Calculated properties

* ZrAgSn in P6$_3$mc, no. 186: r²SCAN energy above the ground-state hull 96 meV atom⁻¹, cohesive energy 4.24 eV/atom, DOS at E$_F$ 0.34 per eV per atom, γ$_{bare}$ 2.40 mJ/(mol K²), density 8.49 g/cc, formation energy with SOC -0.302 eV/atom
* Ti$_5$GaSn$_2$ in I4/mcm, no. 140: r²SCAN energy above the ground-state hull 0.0 meV atom⁻¹, cohesive energy 4.56 eV/atom, DOS at E$_F$ 0.91 per eV per atom, γ$_{bare}$ 17.12 mJ/(mol K²), density 6.34 g/cc, formation energy with SOC -0.460 eV/atom
* La3Ga2 in C2/c: r²SCAN energy above the ground-state hull 1 meV atom⁻¹, cohesive energy 4.08 eV/atom, DOS at E$_F$ 0.56 per eV per atom, γ$_{bare}$ 6.60 mJ/(mol K²), density 6.54 g/cc
* WNi$_9$Ga$_2$ in P4/mmm, no. 123: r²SCAN energy above the ground-state hull 0.0 meV atom⁻¹, cohesive energy 4.85 eV/atom, DOS at E$_F$ 0.26 per eV per atom, γ$_{bare}$ 7.3 mJ/(mol K²), density 10.49 g/cc, formation energy with SOC -0.220 eV/atom
* Ca4NiCu3 in Pmm2: r²SCAN energy above the ground-state hull 15 meV atom⁻¹, cohesive energy 3.18 eV/atom, DOS at E$_F$ 0.42 per eV per atom, γ$_{bare}$ 8.00 mJ/(mol K²), density 3.69 g/cc
* Y$_3$Pt$_2$Sn$_3$ in P-62m, no. 189: r²SCAN energy above the ground-state hull 67 meV atom⁻¹, cohesive energy 5.22 eV/atom, DOS at E$_F$ 0.41 per eV per atom, γ$_{bare}$ 7.76 mJ/(mol K²), density 8.96 g/cc, formation energy with SOC -1.017 eV/atom
* Na$_3$PaTi$_2$Te$_6$ in C2/m, no. 12: r2SCAN+rVV10 energy above the ground-state hull 15 meV atom⁻¹, cohesive energy 3.96 eV/atom, DOS at E$_F$ 0.11 per eV per atom, γ$_{bare}$ 3.1 mJ/(mol K²), density 5.72 g/cc, formation energy with SOC -1.030 eV/atom
* TaV2Se2S4 in P3m1: r2SCAN+rVV10 energy above the ground-state hull 114 meV atom⁻¹, cohesive energy 4.95 eV/atom, DOS at E$_F$ 0.20 per eV per atom, γ$_{bare}$ 4.23 mJ/(mol K²), density 5.29 g/cc, formation energy with SOC -0.960 eV/atom
* Y$_3$FeCo$_6$Ni$_2$ in R-3m, no. 166: r²SCAN energy above the ground-state hull 88 meV atom⁻¹, cohesive energy 4.68 eV/atom, DOS at E$_F$ 0.79 per eV per atom, γ$_{bare}$ 22.3 mJ/(mol K²), density 7.52 g/cc
* Sc2Ru4Ga3 in C2/m: r²SCAN energy above the ground-state hull 43 meV atom⁻¹, cohesive energy 5.14 eV/atom, DOS at E$_F$ 0.35 per eV per atom, γ$_{bare}$ 7.38 mJ/(mol K²), density 8.58 g/cc
* HfPtAl in P-62c, no. 190: r²SCAN energy above the ground-state hull 0.0 meV atom⁻¹, cohesive energy 6.33 eV/atom, DOS at E$_F$ 0.56 per eV per atom, γ$_{bare}$ 3.96 mJ/(mol K²), density 12.77 g/cc, formation energy with SOC -1.126 eV/atom
* AuAsSe in Cm, no. 8: r2SCAN+rVV10 energy above the ground-state hull 43 meV atom⁻¹, cohesive energy 3.25 eV/atom, DOS at E$_F$ 0.16 per eV per atom, γ$_{bare}$ 1.14 mJ/(mol K²), density 8.66 g/cc, formation energy with SOC -0.066 eV/atom
* Ca$_3$MgIn$_2$ in Cmmm, no. 65: r²SCAN energy above the ground-state hull 14 meV atom⁻¹, cohesive energy 2.56 eV/atom, DOS at E$_F$ 0.53 per eV per atom, γ$_{bare}$ 7.50 mJ/(mol K²), density 3.57 g/cc
* VMnRu in I4mm, no. 107: r²SCAN energy above the ground-state hull 23 meV atom⁻¹, cohesive energy 4.99 eV/atom, DOS at E$_F$ 0.96 per eV per atom, γ$_{bare}$ 6.78 mJ/(mol K²), density 8.37 g/cc
* Nb$_4$InC$_2$O in P-6m2, no. 187: r²SCAN energy above the ground-state hull 104 meV atom⁻¹, cohesive energy 6.67 eV/atom, DOS at E$_F$ 0.35 per eV per atom, γ$_{bare}$ 6.56 mJ/(mol K²), density 7.96 g/cc
* RhPt in I4$_1$/amd, no. 141: r²SCAN energy above the ground-state hull 0.0 meV atom⁻¹, cohesive energy 5.59 eV/atom, DOS at E$_F$ 1.57 per eV per atom, γ$_{bare}$ 7.40 mJ/(mol K²), density 17.07 g/cc, formation energy with SOC -0.036 eV/atom
* Sc$_2$Mo$_4$In$_3$C$_3$ in C2/c, no. 15: r²SCAN energy above the ground-state hull 1 meV atom⁻¹, cohesive energy 5.40 eV/atom, DOS at E$_F$ 0.51 per eV per atom, γ$_{bare}$ 14.3 mJ/(mol K²), density 7.62 g/cc
* Pt$_2$NbGa in P6$_3$/mmc, no. 194: r²SCAN energy above the ground-state hull 65 meV atom⁻¹, cohesive energy 5.84 eV/atom, DOS at E$_F$ 0.65 per eV per atom, γ$_{bare}$ 6.12 mJ/(mol K²), density 14.01 g/cc, formation energy with SOC -0.670 eV/atom
* Ca$_3$ScZr$_2$As$_6$ in C2/m, no. 12: r²SCAN energy above the ground-state hull 21 meV atom⁻¹, cohesive energy 4.64 eV/atom, DOS at E$_F$ 0.21 per eV per atom, γ$_{bare}$ 6.0 mJ/(mol K²), density 4.76 g/cc
* Ca$_3$MgNi$_2$ in C2/m, no. 12: r2SCAN+rVV10 energy above the ground-state hull 42 meV atom⁻¹, cohesive energy 3.10 eV/atom, DOS at E$_F$ 0.60 per eV per atom, γ$_{bare}$ 8.46 mJ/(mol K²), density 2.72 g/cc
* Sb(SO4)2 in P-3m1: r2SCAN+rVV10 energy above the ground-state hull 101 meV atom⁻¹, cohesive energy 4.12 eV/atom, DOS at E$_F$ 0.18 per eV per atom, γ$_{bare}$ 4.6 mJ/(mol K²), density 3.60 g/cc, formation energy with SOC -1.226 eV/atom
* Ca$_3$AgGa$_3$Sn$_2$ in P-62m, no. 189: r²SCAN energy above the ground-state hull 81 meV atom⁻¹, cohesive energy 3.19 eV/atom, DOS at E$_F$ 0.22 per eV per atom, γ$_{bare}$ 4.59 mJ/(mol K²), density 5.31 g/cc, formation energy with SOC -0.507 eV/atom
* CaCo$_2$Ga$_5$ in Immm, no. 71: r²SCAN energy above the ground-state hull 78 meV atom⁻¹, cohesive energy 3.49 eV/atom, DOS at E$_F$ 0.57 per eV per atom, γ$_{bare}$ 10.80 mJ/(mol K²), density 6.39 g/cc
* YNiSiN in P4/nmm: r²SCAN energy above the ground-state hull 21 meV atom⁻¹, cohesive energy 5.80 eV/atom, DOS at E$_F$ 0.40 per eV per atom, γ$_{bare}$ 3.72 mJ/(mol K²), density 5.82 g/cc